First-principles data

Crystal & Symmetry & Theory & Longitudinal speed of sound in a polycrystal [km/s] & Transverse speed of sound in a polycrystal [km/s] & Elastic Debye temperature [K] \\
\hline
Ir$_7$W & Fm$\bar{3}$m & GFN1-xTB (tight binding) & 4.340 & 2.478 & 330.5 \\
Cu$_3$InY$_2$ & Cm & DFT-PBEsol & 4.156 & 1.911 & 240.7 \\